Calculated properties

Crystal	Space group	System	Functional	Work function [eV]
L12 Cu3Au	Pm-3m	(110) surface	RPBE	4.41
NaIn2Ga	P4/mmm	(212) surface	r2SCAN+rVV10	3.70
Sc3AuO	Imma	(130) surface	r2SCAN+rVV10	3.20
BaIr2GaP	I4mm	(001) surface, ending in half a plane of Ba over Ga	r2SCAN meta-GGA	1.54